First-principles data

At the r2SCAN level, Ba(ClO3)2·H2O [C2/c] shows an elastic stiffness C11 of 53.8 GPa, an elastic stiffness C12 of 25.8 GPa, an elastic stiffness C13 of 22.4 GPa, an elastic stiffness C22 of 42.5 GPa, an elastic stiffness C23 of 26.8 GPa and an elastic stiffness C33 of 76.3 GPa. At the r²SCAN+U level, the aluminum molybdenum fluoride AlMoF6 [Fm-3m] shows an electron effective mass of 1.50 m_0. At the r²SCAN+rVV10 level, In3Bi2 [C2/c] shows a calculated electronic band gap Eg with SOC included of 0.00 eV. At the r²SCAN with HSE06 band edges level, a N substitutional on Se (NSe) in marcasite-type iron diselenide (remark: further charges may be stable) shows a ZPL (h⁺ capture at q = -1) of 0.94 eV, a reorganisation energy λ for hole capture by a centre of charge -1 of 0.26 eV, a mean phonon energy ħω for hole capture at q = -1 of 22 meV, a S (Huang–Rhys, lower bound) for h⁺ capture at q = -1 of 11.7, a classical NMP hole-capture barrier (initial charge state -1) of 0.44 eV and a luminescence peak if a centre of charge -1 captures a hole radiatively of 0.68 eV.